{"formula": "monoclinic FeP2O7", "sg": "P2_1", "xc": "r2SCAN+U", "density [g/cm³]": 2.81, "energy above competing phases [meV/atom]": 96}
{"formula": "Ag-Cu compound Ag3Cu", "case": "slab model of the (0001) surface, ~9 Å thick, outermost Ag replaced by Mg", "xc": "hybrid DFT (HSE06)", "remark": "doubtful", "work function [eV]": 4.2}
{"formula": "orthorhombic Ca-Ag-Sn compound Ca3AgSn2", "sg": "Pnma", "xc": "DFT (r2SCAN)", "states at the Fermi level [per eV per atom]": 0.41}
{"formula": "Sr4VMoO8", "sg": "C2/m", "xc": "r2SCAN+U", "bulk modulus [GPa]": 134}